SnSiO4 [Pc] was studied in SevenNet-0 (machine-learned potential), where its Debye temperature derived from elastic moduli equals 281.0 K.

Within DFT (LDA), ordered RuSi<sub>0.5</sub>Ge<sub>0.5</sub> [#225] (1/1 superlattice) is found to have a Debye temperature derived from elastic moduli of 460.2 K.

CsPSSe<sub>2</sub> [#71] was studied in DFT-PBEsol, where its Debye temperature derived from elastic moduli equals 120.5 K.

PbCdTl<sub>2</sub>S<sub>4</sub> [#121] was studied in DFT-r2SCAN, where its Debye temperature derived from elastic moduli equals 153.4 K.

CrAg<sub>2</sub>Cs<sub>2</sub>Te<sub>4</sub> [#12] was studied in SevenNet-0 (machine-learned potential), where its Debye temperature derived from elastic moduli equals 119.2 K.

SnInCu<sub>2</sub> [#26] was studied in PET-OMat-S (machine-learned potential), where its Debye temperature derived from elastic moduli equals 214.0 K.

FrLiMgTeSe [C2221] was studied in DFT-PBEsol, where its Debye temperature derived from elastic moduli equals 160.6 K.

Cs2MgI4 [P21/m] was studied in DFT-PBEsol, where its Debye temperature derived from elastic moduli equals 81.21 K.

Within DFT-PBEsol, TaIr5 [C2/m] (on the lattice of TaPt5) is found to have a Debye temperature derived from elastic moduli of 384.7 K.

Al<sub>9</sub>NbTaW [#42] was studied in DFT-PBEsol, where its Debye temperature derived from elastic moduli equals 527.2 K.

Within DFT-HSE06, GaN4 [C2/m] is found to have a Debye temperature derived from elastic moduli of 590.2 K.

Within DFT-r2SCAN, Ni<sub>2</sub>LaCaSi<sub>4</sub> [#38] is found to have a Debye temperature derived from elastic moduli of 463.3 K.

Zn<sub>2</sub>P<sub>2</sub>O<sub>7</sub> [#14] was studied in DFT-PBEsol, where its Debye temperature derived from elastic moduli equals 507.9 K.

ordered Zr<sub>0.5</sub>Ti<sub>0.5</sub>NiSi [#115] was studied in DFT-r2SCAN, where its Debye temperature derived from elastic moduli equals 546.3 K.

Within DFT-PBEsol, La2GeSi [Pmc21] is found to have a Debye temperature derived from elastic moduli of 291.1 K.

Within DFT-r2SCAN, famatinite-type In3GaAs4 [I-42m] is found to have a Debye temperature derived from elastic moduli of 269.1 K.

Within DFT-PBEsol, GaCsRbF<sub>5</sub> [#47] is found to have a Debye temperature derived from elastic moduli of 225.8 K.